We ran r²SCAN on CoIr2Pd2 [P-3m1] and found that its total spin moment per formula unit is 3.0 μB.
We ran r2SCAN+U on Fe7Si4O16 [P21/c] and found that its total spin moment per formula unit is 0.00 μB.
When ScNi4As2 [P42/mnm] is calculated with r²SCAN, the total spin moment per formula unit is 0.00 μB.
When CuSbAsO6 [C2/c] is calculated with r2SCAN+U, the total spin moment per formula unit is 0.00 μB.
When Ti3RuCu2 [P4/mmm] is calculated with r²SCAN, the total spin moment per formula unit is 1.27 μB.
When Cu2O(SeO4) [C2/c] is calculated with r2SCAN+U+rVV10, the total spin moment per formula unit is 0.00 μB.
We ran r²SCAN on Ba2CuSe [Cmcm] and found that its total spin moment per formula unit is 0.00 μB.
When YbNiH2 [P4/mmm] is calculated with r²SCAN, the total spin moment per formula unit is 0.00 μB.
When Sc2Co2CuZn5 [P4/mbm] is calculated with r²SCAN, the total spin moment per formula unit is 0.00 μB.
When InS [P63/mmc] is calculated with HSE06+D3, the total spin moment per formula unit is 0.00 μB.
We ran r2SCAN+U on Mn2MoO5 [I41/amd] and found that its total spin moment per formula unit is 0.00 μB.
When Cr2SeTe [Amm2] is calculated with r²SCAN, the total spin moment per formula unit is 0.00 μB.
We ran LDA on Ca2MgGaN3 [Cm] and found that its total spin moment per formula unit is 0.00 μB.
When CuO [P42/m] is calculated with r2SCAN+rVV10, the total spin moment per formula unit is 0.5 μB.
When PtFe [Pm-3m] is calculated with PBE (remark: not the ground state), the total spin moment per formula unit is 3.41 μB.
When KNa5Te2F2 [P4/mmm] is calculated with r²SCAN, the total spin moment per formula unit is 0.00 μB.